Simulation summary

According to r2SCAN+rVV10, Zn2SnSeSCl4 (Pcca) has an E_f of -1.1 eV/atom.

At the r2SCAN+U level, 6H-strontium manganite (P6_3/mmc, no. 194) shows an E_f of -2.5 eV/atom.

At the PBE+D3 level, AlB2-type VB2 (P6/mmm) shows an E_f of -0.8 eV/atom. In experiments on it, the formation enthalpy is -203.9 kJ/mol (hexagonal).

According to r2SCAN+rVV10, MnNb3Se8 (P6_3/mmc, no. 194) has an E_f of -0.9 eV/atom.

According to r2SCAN meta-GGA, Si3VW4 (I4/mcm, no. 140) has an E_f of -0.3 eV/atom.

According to r2SCAN+rVV10, Br20CrRb8Zr6 (Fm-3m, no. 225) has an E_f of -1.7 eV/atom.

According to DFT-LDA, MoS4Se2Sn2 (C2/m, no. 12) (remark: doubtful: it includes the strain energy of another functional's geometry) has an E_f of -0.5 eV/atom.

According to r2SCAN meta-GGA, Ru2MoAl (P4/mmm) has an E_f of -0.4 eV/atom.

According to r2SCAN+rVV10, La2GeTe (R-3m) has an E_f of -1.5 eV/atom.

At the PET-OMAD-S (machine-learned potential) level, Ge4HfTa4Ti3 (I4mm, no. 107) shows an E_f of -0.5 eV/atom.

According to r2SCAN+D4, heazlewoodite (nickel subsulfide) has an E_f of -0.5 eV/atom. In the lab, it shows a formation enthalpy of -47.7 kcal/mol (298 K).

According to HSE06 hybrid DFT, O3SbSr (C2/m, no. 12) has an E_f of -2.1 eV/atom.

According to r2SCAN meta-GGA, GaLi3O6Rh2 (C2/m, no. 12) has an E_f of -1.7 eV/atom.

According to r2SCAN+U, AlO3V (P2_1/m, no. 11) has an E_f of -2.9 eV/atom.

According to r2SCAN meta-GGA, Al5CuW2 (P4/mmm, no. 123) has an E_f of -0.2 eV/atom.

According to LAK, SSe7Sn3Ti (P3m1, no. 156) (remark: doubtful: it includes the strain energy of another functional's geometry) has an E_f of -0.5 eV/atom.

According to RPBE, orthorhombic arsenic pentoxide has an E_f of -0.9 eV/atom. Experiment gives it a formation enthalpy of -924.9 kJ/mol (orthorhombic, 298.15 K).

According to DFT (PBEsol), HgMgSe4Zn2 (R3m, no. 160) has an E_f of -0.7 eV/atom.

According to r2SCAN+rVV10, C8H6Cl2CuN2 (C2/m, no. 12) has an E_f of -0.1 eV/atom.

At the r2SCAN meta-GGA level, YCo6Sn6 (P6/mmm) shows an E_f of 0.0 eV/atom.

According to HSEsol, CaSnO3 (Pnma) has an E_f of -2.4 eV/atom.

According to HSEsol, LaRu4P12 (Im-3) has an E_f of -0.9 eV/atom.

At the TPSS level, BaSrCaIn2Sb4 (Cm) (1 + 1 superlattice) (remark: doubtful: it includes the strain energy of another functional's geometry) shows an E_f of -0.7 eV/atom.

According to r2SCAN meta-GGA, Ni7Rh3 (C2/m, no. 12) has an E_f of 0.0 eV/atom.